[r2SCAN+U] Cr3(P2O7)2 (P-1): energy above the convex hull = 6 meV atom⁻¹, density ρ = 3.54 g/cm3